Simulation summary

1. HfO$_2$ (hafnium oxide) (Pmn2$_1$, no. 31), +1.12% [100]/[010] shear strain: r2SCAN mean distance to the nearest neighbour 2.072 Å, shortest distance from O to its first shell of neighbours 2.062 Å, longest distance from O to its first shell of neighbours 2.301 Å
2. Cu$_2$TlTe$_2$ (I4/mmm, no. 139): r2SCAN absorption of a small sphere in water (400 to 700 nm) 6.8 μm²/μm³, absorption of a small sphere in water (700 to 1350 nm) 13 μm²/μm³
3. MnBa$_4$P$_4$ (P4$_2$/nmc, no. 137): r2SCAN+rVV10 nearest neighbours (Mn–P) 2.33 Å, nearest neighbours (Ba–P) 3.30 Å
4. BiCaSr$_2$P (P4/mmm, no. 123): r2SCAN+rVV10 hole mass (in the ab plane) 0.38 m_e, hole mass (along c) 0.20 m_e
5. MoNb$_2$TaTi (P2$_1$/m, no. 11): r2SCAN width of hyperbolic range 0.00 eV, mean interband ε2 from 800 to 2500 nm 59
6. Pb$_4$Se$_2$STe (Cmmm, no. 65): r2SCAN-L (remark: doubtful: the cell and its end members may not have kept one structure) energy of mixing from Pb4Se3Te and Pb4S3Te in the Cmmm structure -7.699 meV/atom
7. Yb$_2$Ba$_3$O$_5$Cl$_2$ (I4/mmm, no. 139): r2SCAN field gradient Vzz (Cl) 1.22 ×10²¹ V/m², field gradient's asymmetry (Cl) 0.00, quadrupole coupling size (Cl) 2.42 MHz, highest NQR line (Cl) 1.21 MHz
8. Ga$_2$SeS (P-3m1, no. 164): r2SCAN+rVV10 electron density of states mass 2.0 m_e, effective density of conduction states at 300 K 7e+19 per cm³, distance to the next conduction band 0.08 eV, hole mass 0.47 m_e, hole density of states mass 0.97 m_e, effective density of valence states at 300 K 2.4e+19 per cm³
9. Zr2Pt2In (P42/mnm): r2SCAN reflectance (450 nm) 52 %, reflectance (550 nm) 53 %, reflectance (633 nm) 51 %, reflectance (650 nm) 51 %
10. Mo2OsAl4B2 (Cmmm): r2SCAN bulk modulus 218 GPa
11. Ni$_3$Co$_2$W$_2$ (Cmmm, no. 65), parallel spin alignment: PBEsol magnetic moment 0.49 μB per atom
12. PdCoTi$_2$ (P4/mmm, no. 123), (1 0 0) surface, a half-occupied layer of CoPd termination above 2 Ti: r2SCAN moment within spheres of topmost atoms (Co) 1.33 μB
13. GaIn$_2$Sc$_2$N$_5$ (Immm, no. 71), (0 1 0) surface, thickness t = 9.1 Å: PBEsol surface electron affinity 3.46 eV
14. barite-type potassium perchlorate: RPBE electronic permittivity 2.01
15. Ca$_6$ON$_2$F$_3$ (C2/m, no. 12): r2SCAN elastic constant (C11) 166 GPa, elastic constant (C12) 43.0 GPa, elastic constant (C13) 33.5 GPa, elastic constant (C22) 130 GPa, elastic constant (C23) 25.5 GPa, elastic constant (C33) 148 GPa
16. YNi4Ge2 (Pnma): r2SCAN formation energy -0.45 eV per atom